First-principles data

| Crystal | Space group | System | Theory | Result |
|---|---|---|---|---|
| WCr | Imma, orthorhombic | - | r2SCAN meta-GGA | average DOS within approximately ±0.2 eV of the Fermi level 0.533 states/eV per atom; average Fermi velocity 5.667 10⁵ m/s |
| Ti3Cr2 | R-3m, rhombohedral | - | HSE06 hybrid DFT | average DOS within approximately ±0.2 eV of the Fermi level 0.378 states/eV per atom |
| La3RhIn3Sn2 | P-62m | (10-10) surface, 19.9 Å film | r2SCAN meta-GGA | average DOS within approximately ±0.2 eV of the Fermi level 0.452 states/eV per atom |
| SrCuGaN | P4/nmm, tetragonal | (100) surface plane, thickness t = 11.2 Å | rev-vdW-DF2 | average DOS within approximately ±0.2 eV of the Fermi level 0.255 states/eV per atom |
| Nb3Ru | Pm-3n, cubic | - | DFT (PBEsol) | average DOS within approximately ±0.2 eV of the Fermi level 0.726 states/eV per atom; total-energy difference E − E_P4/mmm 8.64 meV per atom |
| Zr2WSi6 | C222, orthorhombic | - | DFT-LDA | average DOS within approximately ±0.2 eV of the Fermi level 0.244 states/eV per atom |
| Ta2Ru | P4/mmm, tetragonal | (110) surface plane, thickness t = 9.0 Å | DFT (PBEsol) | average DOS within approximately ±0.2 eV of the Fermi level 0.926 states/eV per atom |
| Ta2SiC | R-3m | on the lattice of Ta2GaC | r2SCAN meta-GGA | average DOS within approximately ±0.2 eV of the Fermi level 0.647 states/eV per atom; average Fermi velocity 5.223 10⁵ m/s; direction-averaged ω_p 6.432 eV; ab-plane unscreened plasma frequency 6.451 eV; free-carrier plasma energy in the c direction 6.392 eV; ρ_0λ averaged over transport directions 7.554 10⁻¹⁶ Ω m² |
| Ca5Zn4Ga | P4/mmm, tetragonal | (101) surface plane, thickness t = 7.1 Å | SG4 | average DOS within approximately ±0.2 eV of the Fermi level 0.816 states/eV per atom |
| TaHfW4 | C2/m, monoclinic | fixed TaNbW4 cell | N12 | average DOS within approximately ±0.2 eV of the Fermi level 0.608 states/eV per atom |
| Ti3Mo3RhCu | R3 | - | WC | average DOS within approximately ±0.2 eV of the Fermi level 0.832 states/eV per atom |
| Ag3Cu7 | P4/mmm, tetragonal | (101) surface plane, thickness t = 8.4 Å | HSE06 hybrid DFT | average DOS within approximately ±0.2 eV of the Fermi level 0.257 states/eV per atom |
| Ti3SiGe | Cmcm, orthorhombic | - | r2SCAN meta-GGA | average DOS within approximately ±0.2 eV of the Fermi level 0.786 states/eV per atom |
| Ti6In2O | P4/mmm | - | DFT (PBEsol) | average DOS within approximately ±0.2 eV of the Fermi level 1.211 states/eV per atom; VRH shear modulus G 38.86 GPa; polycrystalline Young's modulus (Hill) 106.4 GPa; C11 162.3 GPa; C12 138.8 GPa; C13 115.7 GPa |
| VSnSe4 | C2/m, monoclinic | isolated sheet, 2-layer stack | r2SCAN meta-GGA | average DOS within approximately ±0.2 eV of the Fermi level 0.344 states/eV per atom; electron spin polarization in an energy window around E_F 71.30 %; largest local spin magnetic moment μ_spin 1.373 μ_B |
| Cd6Cu | R-3 | on the lattice of Ag6Cu | vdW-DF3-opt1 | average DOS within approximately ±0.2 eV of the Fermi level 0.315 states/eV per atom |